{"compound": "In2Ga3As5", "space_group": "Imm2", "method": "LAK", "unit cell volume (20 atoms) [Å³]": 525.1, "volume per atom [Å³]": 26.26}